When AuBS2 [No. 15] is calculated with r²SCAN+SOC, the undoped Seebeck coefficient (900 K) is 273 μV/K.
When Rh on Cd's site in Cd3Te2Se [Cc] is calculated with the study of a defect in HSE06 (with r²SCAN+rVV10's lattice and size correction), the defect's donor level by HSE06, below the conduction-band bottom is 1.43 eV, the defect's acceptor level by HSE06, above the valence-band top is 1.35 eV and the defect's deepest level by HSE06, from the nearer band edge is 0.11 eV.
We ran r²SCAN on CsLiN2H4 [No. 180] and found that its percent change of axes for 1 percent of volume (a) is 0.41 and its percent change of axes for 1 percent of volume (c) is 0.18.
When CaIn2Bi3 intermetallic [No. 15] is calculated with r²SCAN+rVV10, the nearest neighbours (Ca–Bi) is 3.20 Å and the nearest neighbours (In–Bi) is 3.20 Å.
When K2Am2Ti3O10 (potassium americium titanium oxide) [No. 42] is calculated with r²SCAN, the energy above hull is 13 meV/atom, the cohesive energy is 5.98 eV/atom, the density is 6.54 g/cm³ and the formation energy with spin-orbit coupling is -3.120 eV/atom.
When Mg2C3 (magnesium carbide) [No. 58] is calculated with GGA-PBEsol, the volume is 12.5 Å³ per atom.
When Ca2HfTiAs4 (calcium hafnium titanium arsenide) [No. 10] is calculated with r²SCAN, the mean interband ε2 from 800 to 2500 nm is 15.
When NaCuTiS3 (sodium copper titanium sulfide) [No. 62] is calculated with r²SCAN+SOC (remark: The undoped crystal's own electrons and holes change the coefficient by 10 μV/K or more up to 10¹⁸ per cm³ at 300 K, up to 10²⁰ at 600 K and up to 10²⁰ at 900 K, and the second set's often at heavier doping and lower temperature too. Those values hang on the gap, and on giving electrons and holes the same relaxation time. r2SCAN usually makes a gap too narrow. HSE06 gives these bands a gap of 0.96 eV), the undoped Seebeck coefficient (c, 300 K) is 509 μV/K, the undoped Seebeck coefficient (c, 600 K) is 292 μV/K and the undoped Seebeck coefficient (c, 900 K) is 225 μV/K.
When half-Heusler IrTiSb is calculated with GGA-PBEsol (remark: without LO-TO splitting), the highest zone-center phonon is 228 cm⁻¹.
We ran HSE on the (102) facet of Ba4SrSn5O15 (barium strontium tin oxide) [No. 123] (SrO termination above SnO2, from the bulk band edges) and found that its surface ionization energy is 5.84 eV.
When BiSc8S4 (bismuth scandium sulfide) [No. 87] is calculated with r²SCAN, the shear modulus is 31.3 GPa, the Young's modulus is 83.3 GPa, the Poisson ratio is 0.33, the density is 4.27 g/cm³, the hydrostatic bulk modulus is 81.0 GPa and the universal anisotropy index is 1.7.
When NaLi2YBi2 intermetallic [No. 164] is calculated with r²SCAN, the volume is 24.2 Å³ per atom.
We ran r²SCAN on MnTi3O6 [R-3] and found that its formation energy is -2.98 eV per atom.
We ran HSE on Ca6TeS5 [C2/m] and found that its magnetic moment is 0.00 μB per atom.
We ran r²SCAN with HSE06 band edges on the Cl_O defect in K3CO3F [No. 167] (at the chemical potential limit most favorable to the defect) and found that its formation energy with Fermi level at valence band top (charge +1) is 0.20 eV, its formation energy with Fermi level at valence band top (charge 0) is 2.90 eV and its formation energy with Fermi level at valence band top (charge -1) is 6.56 eV.
When Li2CeMoF8 (lithium cerium molybdenum fluoride) [No. 2] is calculated with r²SCAN+U shifted to the HSE06 gap, the refractive index at long wavelengths is 1.51, the electronic permittivity is 2.27, the refractive index at 589 nm is 1.52, the birefringence at long wavelengths is 0.043, the birefringence at 589 nm is 0.045 and the Abbe number is 88.
When the Si_Ga defect in ZnGa2O4 (zinc gallium oxide) [No. 74] (4e site (0, 0.25, 0.63)) is calculated with r²SCAN with HSE06 band edges, the transition level above valence band (+1/0) is 3.34 eV and the transition level below conduction band (+1/0) is 0.03 eV.
When Ba3Zn2Sn2 [C2/m] is calculated with r²SCAN, the resistivity times mean free path along worst axis is 60.7 ×10⁻¹⁶ Ω m².
When Zr3S5Te [No. 156] (+3% [11-20] uniaxial strain) is calculated with DFT-LDA, the density of states within about 0.2 eV of the Fermi level is 0.217 states/eV per atom, the energy relative to the unstrained cell is 6.515 meV/atom and the uniaxial stress, positive in tension is 3.207 GPa.
When Mg6PtAu12 intermetallic [No. 148] is calculated with r²SCAN, the calculated band gap with spin-orbit coupling is 0.00 eV.
In experiments on PuOBr (P4/nmm), the density is 9.07 g/cm³ (tetragonal, 293 K). When PuOBr [P4/nmm] is calculated with r²SCAN+U, the energy above hull is 0.0 meV/atom and the density is 8.56 g/cm³.
We ran AM05 on CuAgZnSiSTe3 [P1] (+1.6% biaxial strain in the (001) plane) and found that its calculated band gap is 0.30 eV.
We ran r²SCAN+rVV10 with HSE06 band edges on the V_Ac defect in AcBi3S6 (actinium bismuth sulfide) [No. 11] (at the chemical potential limit most favorable to the defect) (remark: further charges may be stable) and found that its formation energy with Fermi level at valence band top (charge +1) is 1.63 eV, its formation energy with Fermi level at valence band top (charge -1) is 3.06 eV and its formation energy with Fermi level at valence band top (charge -3) is 4.66 eV.
We ran r²SCAN on Ta4WMn intermetallic [No. 123] and found that its electrons per atom (filled shells, Ta 5d) is 4.0, its band centre from the Fermi level (filled shells, Ta 5d) is -2.13 eV, its electrons per atom (filled shells, W 5d) is 5.1, its band centre from the Fermi level (filled shells, W 5d) is -2.11 eV, its electrons per atom (filled shells, Mn 3d) is 5.9 and its band centre from the Fermi level (filled shells, Mn 3d) is -1.63 eV.